According to PBE, KFe2Al9 [P6/mmm] has a volume of the conventional unit cell of 218.2 Å³ and a number of atoms in the cell of 12. According to r2SCAN, omeiite (OsAs2) [Pnnm] has a unit cell volume of 102.4 Å³ and a number of atoms in the cell of 6. According to PBEsol, AlSn3Ca2 [Cm] has a volume of the conventional unit cell (12 atoms) of 312.5 Å³. At the MACE-MPA-0 (machine-learned potential) level, tantalum(III) nitride [P6_3mc] (remark: doubtful: it relaxed to a cell whose proportions differ from the given one's by over 8%) shows a conventional cell volume of 50.65 Å³ and a number of atoms in the cell of 4. According to r2SCAN, L12 Pt3Cu [Pm-3m] has a unit-cell volume of 57.68 Å³ and a number of formula units Z of 1. At the r2SCAN level, NiBa2C2 [P-3m1] shows a cell volume V (5 atoms) of 114.0 Å³ and a volume per atom of 22.81 Å³. At the GAM level, Zn4AgBa5 [P4/mmm] shows a unit-cell volume of 378.8 Å³ and a number of formula units Z of 1. According to r2SCAN, MgLaSiB3 [P4/mmm] has a unit cell volume of 532.8 Å³, a number of formula units Z of 6 and a volume per atom of 14.80 Å³. According to r2SCAN, InB2N2P [P3m1] has a unit cell volume (12 atoms) of 133.1 Å³. At the PBEsol level, NiHfZrSi3 [Amm2] shows a cell volume of 190.1 Å³ and a number of atoms in the cell of 12. According to r2SCAN, Hf12Ir3Pt [Fm-3] has a unit-cell volume of 1223 Å³ and a number of formula units Z of 4. At the r2SCAN level, Ni3PdTiZr2P4 [Pm] shows a unit cell volume (Z = 1) of 161.4 Å³. At the MACE-MPA-0 (machine-learned potential) level, MnB2ZrO6 [R-3] shows a unit cell volume (hexagonal axes, Z = 3) of 327.9 Å³. According to rev-vdW-DF2, CdSiTe2 [P-6m2] has a unit cell volume (Z = 2) of 260.6 Å³. According to PBEsol, Li3TaO4 [Pmn21] has a cell volume of 178.2 Å³, a number of formula units Z of 2 and a volume per atom of 11.14 Å³. According to PBEsol, RuNiCoSi6 [Imm2] has a unit-cell volume (Z = 2) of 240.6 Å³ and a volume per atom of 13.37 Å³. At the rVV10 level, TaTi2S5Se [P3m1] shows a unit-cell volume (Z = 1) of 180.9 Å³. According to r2SCAN, V6TeSe [P-3] has a unit cell volume of 331.3 Å³ and a number of formula units Z of 3. According to PBE+D3(BJ), InGa3Sb2As2 [Amm2] has a cell volume (16 atoms) of 441.4 Å³. At the HISS level, ordered K1.5Rb0.5LiBi [Pm] shows a volume of the unit cell (8 atoms) of 308.7 Å³. According to PBEsol, IrTi [Cmmm] has a volume of the conventional unit cell of 116.6 Å³ and a number of formula units Z of 4. According to r²SCANh, Ga8Zn16Ag7TlS32 [I-42m] has a conventional cell volume of 2664 Å³, a number of atoms in the cell of 128 and a volume per atom of 20.81 Å³. At the r²SCAN+rVV10 level, lanthanum trichloride [P6_3/mmc] shows a cell volume V of 260.4 Å³ and a number of formula units Z of 2. At the GFN1-xTB (tight binding) level, SnSi3Ge4 [Pmm2] shows a unit cell volume of 192.8 Å³ and a number of formula units Z of 1. According to PBEsol, NiTa5 [P-1] has a volume of the conventional unit cell of 99.27 Å³ and a number of atoms in the cell of 6. According to PBEsol, ordered Al0.75Ga0.25P0.5As0.5 [P-1] has a unit cell volume (16 atoms) of 353.7 Å³. According to r2SCAN, chalcopyrite silver selenogallate has a unit-cell volume (16 atoms) of 398.0 Å³. At the revTPSS level, strontium carbonate [R3m] shows a unit cell volume (hexagonal axes, 15 atoms) of 195.3 Å³ and a volume per atom of 13.02 Å³. At the r2SCAN level, cubic lead(II) zirconate shows a unit-cell volume (5 atoms) of 71.95 Å³. At the SevenNet-0+D3(BJ) (machine-learned potential) level, SiGeO4 [C222_1] shows a unit-cell volume of 338.8 Å³ and a number of formula units Z of 4. According to PBE, In2NSe [R-3m] has a volume of the conventional unit cell (hexagonal axes) of 223.6 Å³ and a number of atoms in the cell of 12. According to rVV10, Nb2MnS6 [C2/m] (remark: not the ground state) has a unit cell volume of 356.5 Å³ and a number of formula units Z of 2.